DFT results

According to HSE06 defect energies in mass-action equilibrium, a crystal of CuScO2 grown at anion share 0.7, copper share 0.5 and a temperature of 1100 °C, with magnesium doping of 10^19.5 per cm³ has a supersaturation of -0.266 eV.